{"compound": "RhBF₆", "space_group": "#2", "method": "r²SCAN", "volume of the conventional unit cell [Å³]": 391.0, "number of formula units Z": 4}
{"compound": "Be₂B₃C₂N₇", "space_group": "#8", "method": "rev-vdW-DF2", "volume of the conventional unit cell (28 atoms) [Å³]": 251.7}
{"compound": "SrCaZn2Sn2", "space_group": "P3m1", "method": "PET-OMAD-S (machine-learned potential)", "volume of the conventional unit cell [Å³]": 145.2, "number of formula units Z": 1, "volume per atom [Å³]": 24.21}
{"compound": "Au₃VSe₄", "space_group": "#215", "method": "AM05+U", "volume of the conventional unit cell (8 atoms) [Å³]": 214.6}
{"compound": "LaEu₃Pd₄", "space_group": "#229", "method": "r²SCAN", "volume of the conventional unit cell [Å³]": 378.4, "number of atoms in the cell": 16, "volume per atom [Å³]": 23.65}
{"compound": "LaGd₃Y₄Bi₄", "space_group": "#12", "method": "r²SCAN", "volume of the conventional unit cell [Å³]": 723.1, "number of formula units Z": 2}
{"compound": "AgCu₂O₄", "space_group": "#88", "method": "r²SCAN", "volume of the conventional unit cell [Å³]": 301.3, "number of formula units Z": 4}
{"compound": "fcc Pt", "method": "r²SCAN", "volume of the conventional unit cell (4 atoms) [Å³]": 61.68, "volume per atom [Å³]": 15.42}
{"compound": "SnGeSi2O8", "space_group": "Immm", "method": "PBEsol", "volume of the conventional unit cell [Å³]": 223.4, "number of formula units Z": 2}
{"compound": "CaCdSi", "space_group": "#129", "method": "HSE06", "volume of the conventional unit cell (Z = 2) [Å³]": 140.4}
{"compound": "Mn₂CoZn", "space_group": "#216", "method": "MACE-MPA-0 (machine-learned potential)", "remark": "not the ground state", "volume of the conventional unit cell [Å³]": 194.0, "number of formula units Z": 4}
{"compound": "TaW2MoSi8", "space_group": "Cmmm", "method": "r²SCAN", "volume of the conventional unit cell [Å³]": 327.7, "number of formula units Z": 2}
{"compound": "LiGeIrO₄", "space_group": "#74", "method": "r²SCAN", "volume of the conventional unit cell (Z = 4) [Å³]": 300.4}
{"compound": "chalcopyrite MgGeAs₂", "method": "r²SCAN+rVV10", "volume of the conventional unit cell [Å³]": 390.7, "number of atoms in the cell": 16, "volume per atom [Å³]": 24.42}
{"compound": "Co3Sn3As4", "space_group": "P21/c", "method": "r²SCAN+rVV10", "volume of the conventional unit cell (20 atoms) [Å³]": 361.4}
{"compound": "NbC", "space_group": "#194", "method": "MS2", "volume of the conventional unit cell (Z = 2) [Å³]": 45.31}
{"compound": "La₂BiHfO₄", "space_group": "#123", "method": "r²SCAN", "volume of the conventional unit cell (8 atoms) [Å³]": 144.6}
{"compound": "Zr₂TiN₃", "space_group": "#164", "method": "rev-vdW-DF2", "volume of the conventional unit cell (Z = 1) [Å³]": 67.07}
{"compound": "RaInPbH", "space_group": "#31", "method": "r²SCAN+rVV10", "volume of the conventional unit cell [Å³]": 229.4, "number of atoms in the cell": 8, "volume per atom [Å³]": 28.68}
{"compound": "MgHgSe₂", "space_group": "#8", "method": "PBEsol", "volume of the conventional unit cell [Å³]": 439.3, "number of formula units Z": 4}
{"compound": "Cu₆Ge₂HI₆Br", "space_group": "#156", "method": "HSE06+D3", "volume of the conventional unit cell [Å³]": 393.3, "number of formula units Z": 1, "volume per atom [Å³]": 24.58}
{"compound": "BeSiP2", "space_group": "I-42d", "method": "r²SCAN", "volume of the conventional unit cell (Z = 4) [Å³]": 267.0}
{"compound": "vacancy-ordered double perovskite Rb2MnCl6", "space_group": "Fm-3m", "method": "PBE", "volume of the conventional unit cell (36 atoms) [Å³]": 1043}
{"compound": "NaLiBa₄O₂", "space_group": "#97", "method": "r²SCAN+rVV10", "volume of the conventional unit cell (16 atoms) [Å³]": 674.7}
{"compound": "RbH₂PO₃S", "space_group": "#8", "method": "r²SCAN", "volume of the conventional unit cell (Z = 2) [Å³]": 245.9}
{"compound": "Nb₃SnS₇Se", "space_group": "#156", "method": "BEEF-vdW", "volume of the conventional unit cell [Å³]": 269.2, "number of formula units Z": 1, "volume per atom [Å³]": 22.43}
{"compound": "NaNi₂AlO₆", "space_group": "#15", "method": "r²SCAN+rVV10", "volume of the conventional unit cell [Å³]": 448.0, "number of formula units Z": 4, "volume per atom [Å³]": 11.20}
{"compound": "Ag₂InBiI₆", "space_group": "#146", "method": "r²SCAN", "volume of the conventional unit cell (hexagonal axes, Z = 3) [Å³]": 1241}
{"compound": "AgMgSeI", "space_group": "#29", "method": "r²SCAN+rVV10", "volume of the conventional unit cell (16 atoms) [Å³]": 478.7}
{"compound": "NiPd5", "space_group": "P4/mmm", "method": "r²SCAN", "volume of the conventional unit cell [Å³]": 85.74, "number of atoms in the cell": 6, "volume per atom [Å³]": 14.29}
{"compound": "Pb₂GaNbO₆", "space_group": "#38", "method": "r²SCAN", "volume of the conventional unit cell [Å³]": 257.4, "number of atoms in the cell": 20}
{"compound": "B₃SeS₄", "space_group": "#11", "method": "HSE06+D3", "volume of the conventional unit cell (32 atoms) [Å³]": 675.8}